DFT results

CrFeRhGe (F-43m)
functional: r2SCAN
total magnetic moment: 0.00 μB/formula unit

Cs2OsO2F4 (I4/mmm)
functional: r2SCAN
magnetic moment per formula unit: 0.00 μB